According to a learned potential, at 300 K with vibrations, on a structure that the potential relaxed and DFT didn't, MnNi3O4 in Cmmm has a vibrationally corrected equilibrium volume at 300 K (machine learning interatomic potential) of 9.56 Å³/atom.